Simulation summary

Compound, Symmetry, Functional, Remark, Result
Ra3Ni2H12, P-3m1, DFT-r2SCAN, -, volume of the unit cell (Z = 1) 229.8 Å³; volume per atom 13.52 Å³
SnTe, R-3m, optB88-vdW, -, "volume of the unit cell (hexagonal axes, Z = 6) 434.7 Å³"
TiCr5Ga2, P-4m2, DFT-HSE06, -, volume of the unit cell 98.32 Å³; number of atoms in the cell 8
Hf2NbTe6, C2/m, HSE06+D3(BJ), -, volume of the unit cell 489.5 Å³; number of formula units Z 2; volume per atom 27.19 Å³
BaFe2TiO6, P4/mmm, MACE-MPA-0 (machine-learned potential), -, volume of the unit cell (10 atoms) 119.0 Å³; volume per atom 11.90 Å³
ordered Ga0.75Al0.25, Pmn21, DFT-r2SCAN, -, volume of the unit cell (8 atoms) 154.2 Å³; volume per atom 19.28 Å³
Ir5Ni, P4/mmm, DFT-HSE06, -, volume of the unit cell (Z = 1) 80.46 Å³
Si6H12N3OP, R3m, MACE-MPA-0+D3(BJ) (machine-learned potential), doubtful: it relaxed to a cell whose proportions differ from the given one's by over 8%, volume of the unit cell (hexagonal axes) 808.7 Å³; number of formula units Z 3
B2 ErAu, -, DFT-PBE, -, volume of the unit cell 45.42 Å³; number of atoms in the cell 2
MgHfAs2, R-3m, r²SCAN+D3(BJ), -, volume of the unit cell (hexagonal axes) 241.8 Å³; number of atoms in the cell 12
FeCo2Pt5, Imma, EAM (force field), -, volume of the unit cell 429.0 Å³; number of atoms in the cell 32
HgCdS2, Cm, Stillinger-Weber (force field), -, volume of the unit cell 399.7 Å³; number of formula units Z 4; volume per atom 24.98 Å³
KLa2CuS4, C2/m, DFT-r2SCAN, -, volume of the unit cell (Z = 4) 849.3 Å³; volume per atom 26.54 Å³
Cu2O, Pn-3m, rigid-ion Morse (force field), -, volume of the unit cell 77.88 Å³; number of atoms in the cell 6
CuTaF8, Immm, r²SCAN+rVV10, -, volume of the unit cell 255.6 Å³; number of atoms in the cell 20; volume per atom 12.78 Å³
BaEuSn2O6, P4/mmm, DFT-PBEsol, -, volume of the unit cell 139.0 Å³; number of formula units Z 1
Rb2TeBr5Cl, I4, DFT-PBEsol, -, volume of the unit cell (18 atoms) 606.0 Å³
AgPO3, I41, DFT-PBE, -, volume of the unit cell 1127 Å³; number of atoms in the cell 40
In3AlGa2Zn3O12, Cm, SevenNet-l3i5 (machine-learned potential), -, volume of the unit cell 503.3 Å³; number of formula units Z 2; volume per atom 11.98 Å³
LaMgPd, Pmma, DFT-r2SCAN, -, volume of the unit cell (Z = 6) 440.3 Å³
LiPt, Pm-3m, DFT-PBE, -, volume of the unit cell 25.67 Å³; number of atoms in the cell 2; volume per atom 12.84 Å³
ScBiSe2Te, R3m, PBE+D3(BJ), -, "volume of the unit cell (hexagonal axes, 15 atoms) 408.6 Å³"
ordered Sn0.5Ge0.25Si0.25, Pmm2, DFT (LDA), -, volume of the unit cell 107.6 Å³; number of atoms in the cell 4
CaIn2Se4, Cccm, r²SCAN+rVV10, -, volume of the unit cell 765.2 Å³; number of atoms in the cell 28